Computed values

cryolite-type F$_6$Na$_3$V by DFT (PBE) → unit cell volume (20 atoms) 262.4 Å³
CsCl-type LaP by r2SCAN meta-GGA → unit cell volume 48.62 Å³, number of atoms in the cell 2, volume per atom 24.31 Å³
Mn$_2$Pd (space group Cmcm, orthorhombic) by r2SCAN meta-GGA → unit cell volume (12 atoms) 177.5 Å³
Cl$_4$OW (space group I4, tetragonal) by revPBE → unit cell volume 618.8 Å³, number of formula units Z 2
As$_2$SrZn$_2$ (space group P-3m1, trigonal) by HSE06 hybrid DFT → unit cell volume 113.2 Å³, number of atoms in the cell 5, volume per atom 22.65 Å³
CrPt$_2$ (space group I4/mmm, tetragonal) by r2SCAN meta-GGA → unit cell volume (Z = 2) 87.30 Å³
SbSc$_2$Sn (space group Cmcm, orthorhombic) by r2SCAN+rVV10 → unit cell volume (16 atoms) 390.1 Å³
K3WF8 (space group Cmc21) by r2SCAN+U → unit cell volume (Z = 4) 732.5 Å³, volume per atom 15.26 Å³
Ba$_3$Br$_2$Cl$_4$ (space group Amm2, orthorhombic) by DFT (PBEsol) → unit cell volume (Z = 2) 544.2 Å³, volume per atom 30.23 Å³
AgAu (space group P2$_1$/m, monoclinic) by r2SCAN meta-GGA → unit cell volume 69.67 Å³, number of atoms in the cell 4, volume per atom 17.42 Å³
Hf2NbAlC4 (space group Pmmm) by r2SCAN meta-GGA → unit cell volume 92.83 Å³, number of atoms in the cell 8, volume per atom 11.60 Å³
Au$_6$CdLi (space group P4/mmm, tetragonal) by PET-OMat-S (machine-learned potential) → unit cell volume (Z = 1) 141.2 Å³, volume per atom 17.65 Å³
AuLiNa$_2$Te$_2$ (space group C2/c, monoclinic) by r2SCAN+rVV10 → unit cell volume 674.9 Å³, number of atoms in the cell 24, volume per atom 28.12 Å³
Ta2ZrS2Se4 (space group P3m1) by DFT-LDA → unit cell volume 191.4 Å³, number of atoms in the cell 9
Al$_3$InN$_4$ (space group Pm, monoclinic) by r2SCAN meta-GGA → unit cell volume 92.72 Å³, number of formula units Z 1, volume per atom 11.59 Å³
Ge$_2$ScTiY$_2$ (space group Cmcm, orthorhombic) by r2SCAN meta-GGA → unit cell volume (24 atoms) 534.0 Å³
Bi7GaTi16O44 (space group P1) by r2SCANh → unit cell volume 822.8 Å³, number of atoms in the cell 68
AlO$_3$Ti (space group C2, monoclinic) by r2SCAN+U → unit cell volume 192.8 Å³, number of formula units Z 4
AlNi$_4$Zn (space group C2/m, monoclinic) by r2SCAN meta-GGA → unit cell volume (Z = 2) 134.9 Å³, volume per atom 11.24 Å³
LiVPt2 (space group P4/mmm) by MACE-MPA-0 (machine-learned potential) → unit cell volume (4 atoms) 55.63 Å³
HInO2 (space group Pmn21) by DFT-LDA → unit cell volume 76.11 Å³, number of formula units Z 2, volume per atom 9.513 Å³
GeSn (space group P6$_3$mc, hexagonal) by GFN1-xTB (tight binding) → unit cell volume 226.1 Å³, number of formula units Z 4, volume per atom 28.27 Å³
ScTi3N4 (space group Pm-3m) by HISS → unit cell volume (Z = 1) 77.16 Å³
AsIn$_2$P (space group R3m, rhombohedral) by DFT (PBE) → unit cell volume (hexagonal axes) 336.0 Å³, number of formula units Z 3
Cs$_2$LiO$_4$Ru (space group Cmc2$_1$, orthorhombic) by r2SCAN meta-GGA → unit cell volume (32 atoms) 620.2 Å³
Sc4Rh5Zn (space group P4/mmm) by r2SCAN meta-GGA → unit cell volume (10 atoms) 158.3 Å³
alpha-Na2B4O7 (space group P-1) by revPBE+D3 → unit cell volume (52 atoms) 591.8 Å³
C$_{36}$La$_7$O$_6$ (space group P-31m, trigonal) by r2SCAN+rVV10 → unit cell volume (49 atoms) 593.4 Å³
Hf$_2$Ir$_2$La (space group I4/mmm, tetragonal) by r2SCAN+SOC → unit cell volume 223.8 Å³, number of atoms in the cell 10, volume per atom 22.38 Å³
Ir$_3$NbW$_2$ (space group P4/mmm, tetragonal) by r2SCAN meta-GGA → unit cell volume (6 atoms) 91.25 Å³
In$_4$P$_6$S$_{18}$ (space group P2$_1$/c, monoclinic) by LAK → unit cell volume 1329 Å³, number of formula units Z 2
GaO$_6$Sr$_2$Ta (space group C2/m, monoclinic) by r2SCAN meta-GGA → unit cell volume (Z = 2) 245.2 Å³, volume per atom 12.26 Å³